tetragonal NiPd₄ZnGa₂ (P4/mmm, no. 123) was studied in r2SCAN, where its Ga 4s PDOS per atom integrated over occupied states equals 1.2, its band center ε_4s − EF of occupied Ga states equals -7.43 eV, its Ga 4p PDOS per atom integrated over occupied states equals 2.4 and its band center ε_4p − EF of occupied Ga states equals -4.01 eV.
Within r2SCAN, Ca4PtZn3 (Pmm2) is found to have a Pt 5d PDOS per atom integrated over occupied states of 9.5, a band center ε_5d − EF of occupied Pt states of -3.11 eV, a Zn 3d PDOS per atom integrated over occupied states of 10 and a band center ε_3d − EF of occupied Zn states of -7.39 eV.